Computed values

When YGe3 in Cmcm, orthorhombic (at 300 kelvin) is calculated with DFT-r2SCAN (remark: metallic, and in good metals electrons carry most of the heat; the lattice part leaves out scattering by electrons, so may be too high), the lattice thermal conductivity (a) is 1.8 W/(m K), the lattice thermal conductivity (b) is 1.2 W/(m K) and the lattice thermal conductivity (c) is 2.9 W/(m K). We ran r²SCAN+rVV10 on half-Heusler ScAuSn in F-43m, cubic and found that its bulk modulus is 105 GPa. When K2Mg2Ge2O7 in P-31m, trigonal is calculated with r²SCAN + spin-orbit coupling, the r2SCAN gap with the coupling is 4.37 eV. In the lab, SnS (Pnma) shows a cohesive energy of 3.53 eV per atom (heats of formation), a density of 5.08 g/cm³ (288 to 298 K) and a formation enthalpy of -100 kJ/mol (298 K). When alpha-SnS in Pnma is calculated with r²SCAN+rVV10, the energy above hull is 0.0 meV/atom, the cohesive energy is 3.79 eV/atom, the density is 5.10 g/cm³ and the formation energy with spin-orbit coupling is -0.512 eV/atom. We ran DFT-r2SCAN on Bi(SO4)F in C2/m, monoclinic and found that its electrons per atom (filled shells, O 2p) is 4.9, its band centre from the valence band top (filled shells, O 2p) is -2.88 eV, its electrons per atom (filled shells, F 2p) is 5.6 and its band centre from the valence band top (filled shells, F 2p) is -2.89 eV. We ran DD-RSH-CAM on O vacancy in SrMoO4 in P21/c (site 4e at 0.12 0.65 0.61) (remark: further charges may be stable) and found that its transition level above valence band (+2/+1) is 4.89 eV, its transition level below conduction band (+2/+1) is 2.82 eV, its transition level above valence band (+1/0) is 5.50 eV and its transition level below conduction band (+1/0) is 2.21 eV. When MnSbSe2Br in Pnma is calculated with r²SCAN+rVV10 and PBEsol+U, the strongest infrared line is 133 cm-1, the strongest infrared line's intensity is 394 km/mol, the total infrared intensity is 1572 km/mol and the highest polar longitudinal frequency is 231 cm-1. We ran DFT-r2SCAN on SrLaAu2P2 in P-3m1, trigonal (at the lattice parameters of SrLaPt2P2) (remark: without LO-TO splitting) and found that its top optical phonon is 297 cm-1. We ran r²SCAN + spin-orbit coupling on Rb5CuAs2 in P63/mmc, hexagonal and found that its valence spin splitting is 0.00 meV, its valence spin splitting coefficient α is 0.00 eV Å, its conduction spin splitting is 0.00 meV and its conduction spin splitting coefficient α is 0.00 eV Å. We ran r²SCAN+U and HSE06 on Fe2O3 in Pna21 and found that its strongest infrared line is 407 cm-1, its strongest infrared line's intensity is 571 km/mol, its total infrared intensity is 4949 km/mol and its highest polar longitudinal frequency is 745 cm-1. When La5Ag4Zn (105) in P4/mmm, tetragonal (outermost layer La5Ag4Zn, subsurface La5Ag4Zn) is calculated with DFT-r2SCAN, the work function is 3.04 eV. When AgBiSe2 in R-3m, rhombohedral is calculated with r²SCAN shifted to the HSE06 gap + spin-orbit coupling, the calculated onset above band gap is 0.57 eV, the onset of direct absorption at 10 per μm is 1.94 eV, the direct absorption at 589 nm is 29 per μm and the efficiency of an ideal solar cell 0.5 μm thick by direct absorption is 16.9 %. We ran DFT-r2SCAN on RhSbP in P21/c and found that its mean Bader basin volume (Rh) is 16.6 Å³, its mean Bader basin volume (Sb) is 21.5 Å³ and its mean Bader basin volume (P) is 17.3 Å³. We ran DFT-r2SCAN on Ti5P3O in P63/mcm, hexagonal and found that its width of hyperbolic range is 0.00 eV and its mean interband ε2 from 800 to 2500 nm is 48. When Cu2UO2(PO4)2 (100) in C2/m, monoclinic (outermost layer half a layer of Cu, subsurface 2 O) is calculated with DFT-r2SCAN, the calculated gap at face is 0.54 eV. We ran DFT-PBEsol on TaAu in P4/mmm, tetragonal (partner: MgO(001)) and found that its work of adhesion to MgO(001) by PBEsol is 2.86 J/m². We ran r²SCAN+U on CaAc3Mn4O12 in Amm2 and found that its sizes of spin moments (with spin-orbit coupling, Mn) is 3.31 μB and its net spin moment (with spin-orbit coupling) is 14.99 μB per formula unit. We ran MACE-MPA-0 (machine-learned potential) on Au5Pd2Zn in I4/mmm, tetragonal and found that its elastic constant C44 is 44.93 GPa, its Poisson's ratio (Hill average) is 0.396, its longitudinal speed of sound in a polycrystal is 3.342 km/s, its transverse speed of sound in a polycrystal is 1.388 km/s and its elastic Debye temperature is 182.2 K. When MnInBr2F in P4/mmm, tetragonal is calculated with r²SCAN+U+rVV10, the mean electron mass is 0.24 m_e. We ran DFT (LDA) on Co3TlAl2 in P4/mmm and found that its lowest optical phonon at the zone centre (negative if imaginary) is 87.90 cm⁻¹. We ran DFT-r2SCAN on beta-NaVO3 in Pnma and found that its bulk modulus is 36 GPa. When Ag3VS4 in C2/c is calculated with DFT-r2SCAN, the electrons per atom (filled shells, Ag 4d) is 9.8, the band centre from the valence band top (filled shells, Ag 4d) is -3.58 eV, the electrons per atom (filled shells, V 3d) is 3.7, the band centre from the valence band top (filled shells, V 3d) is -2.82 eV, the electrons per atom (filled shells, S 3p) is 4.7 and the band centre from the valence band top (filled shells, S 3p) is -3.00 eV. We ran DFT (LDA) on In4Te2SeS in R3m, rhombohedral (+2.25% equibiaxial strain in (0001), other strain components zero) and found that its energy relative to the unstrained cell is 7.812 meV/atom and its mean in-plane stress, positive in tension is 1.745 GPa. We ran r²SCAN with HSE06 band edges on Si on As's site in SrAgAsO4 in Cmcm (in equilibrium with the phases into which the crystal would decompose) (remark: further charges may be stable) and found that its formation energy with Fermi level in mid gap is 1.18 eV. We ran DFT-r2SCAN on the (001) surface of MoGaAl in I41md (remark: on the Al side of (001), next to Mo) and found that its barrier to splitting adsorbed H2 in r2SCAN is 0.05 eV, its energy of H2's fragments side by side in r2SCAN is -0.73 eV and its transition-state energy for splitting H2 in r2SCAN is -0.62 eV. We ran PBEsol+DMFT at 600 K with U = 4.1 eV on Li2Sr2Nb3O10 in I4/mmm (u: 4.1, double counting: following, bands: pbesol, kelvin: 600) and found that its magnetic ions' share of the states at the poorer edge of the gap by DMFT, taken as 0 if there is no gap or a wide band sets it is 0.00 %. When MnFe3Ni2Ge2 in Fmmm, orthorhombic is calculated with DFT-PBEsol, the density of states within about 0.2 eV of the Fermi level is 0.512 states/eV per atom, the spin polarisation near the Fermi level is -25.49 % and the largest spin moment on one atom is 2.624 μB. When L12 Ni3Ge (110) (outermost layer half a layer of NiGe, subsurface 2 Ni) is calculated with DFT-r2SCAN, the outer atoms move out from slab middle (Ni) is -0.10 Å and the outer atoms move out from slab middle (Ge) is -0.12 Å. We ran r²SCAN+rVV10 on wurtz-stannite AgCd2GaS4 (110) and found that its surface energy is 0.47 J/m2. When ZrWN in P31m, trigonal is calculated with DFT-PBEsol, the lowest optical phonon at the zone centre (negative if imaginary) is 124.6 cm⁻¹, the resistivity from phonons at 300 K (in the basal plane) is 37.09 μΩ cm, the resistivity from phonons at 300 K (along c) is 26.08 μΩ cm, the electron-phonon coupling constant λ is 0.341 and the electrons' mean free path at 300 K is 5.880 nm. When La2InO2 in I4/mmm, tetragonal is calculated with DFT-r2SCAN, the energy above hull is 20 meV/atom, the cohesive energy is 5.85 eV/atom and the density is 5.93 g/cm³. We ran DFT-r2SCAN on YMoN3 in Ama2 (at 300 K) and found that its frequency below which heat is carried in 100 nm grains (50%) is 95 cm-1 and its frequency below which heat is carried in 100 nm grains (90%) is 313 cm-1.